Computed values

Formula & Space group & Method & Result \\
\hline
V$_3$Sn & Cmcm & DFT-r2SCAN & DOS at the Fermi level (SOC included) 0.77 per eV per atom \\
Y5Bi2 & C2/c & r2SCAN+rVV10 & DOS at the Fermi level (SOC included) 0.52 per eV per atom \\
TaMoB$_4$ & Immm & DFT-r2SCAN & DOS at the Fermi level (SOC included) 0.33 per eV per atom \\
Mg$_2$RhAu & P4/mmm & DFT-r2SCAN & DOS at the Fermi level (SOC included) 0.27 per eV per atom \\
TiIrZn & P$\bar{3}$m1 & DFT-r2SCAN & DOS at the Fermi level (SOC included) 0.21 per eV per atom; E$_{coh}$ with spin-orbit coupling 4.87 eV/atom \\
Zr$_5$Co$_2$Bi$_2$ & Cmce & DFT-r2SCAN & DOS at the Fermi level (SOC included) 0.73 per eV per atom \\
Ni$_3$Pt$_{13}$ & Amm2 & DFT-r2SCAN & DOS at the Fermi level (SOC included) 1.13 per eV per atom; E$_{coh}$ with spin-orbit coupling 5.09 eV/atom \\
TaMnIrZn & I$\bar{4}$m2 & DFT-r2SCAN & DOS at the Fermi level (SOC included) 0.11 per eV per atom; E$_{coh}$ with spin-orbit coupling 5.01 eV/atom \\
Mg5NbIr6 & Immm & DFT-r2SCAN & DOS at the Fermi level (SOC included) 0.36 per eV per atom; E$_{coh}$ with spin-orbit coupling 4.91 eV/atom \\
HgCdSe$_2$ & Cm & r2SCAN+rVV10 & DOS at the Fermi level (SOC included) 0.008 per eV per atom \\
La$_2$HfIn$_9$ & P4/mmm & DFT-r2SCAN & DOS at the Fermi level (SOC included) 0.40 per eV per atom \\
V$_6$RhIr & Pm$\bar{3}$ & DFT-r2SCAN & DOS at the Fermi level (SOC included) 0.49 per eV per atom; E$_{coh}$ with spin-orbit coupling 5.40 eV/atom \\